Calculated properties

Crystal & Space group & System & Theory & Result \\
\hline
TaFe4 & I4/m & - & r2SCAN meta-GGA & magnetization M 1.71 Bohr magnetons per atom \\
L12 NbRu3 & Pm-3m & (311) surface, 7.0 Å film & r²SCAN+D3(BJ) & work function Φ 4.26 eV \\
Na5Cr(PO4)2F2 & P-3 & - & r²SCAN+U & average Na Bader charge 0.89 e; average Cr Bader charge 1.99 e; average P Bader charge 3.87 e; average O Bader charge -1.57 e; average F Bader charge -0.80 e \\
TlAuSe & Pmma & - & optB86b-vdW & formation energy per atom -0.22 eV atom⁻¹ \\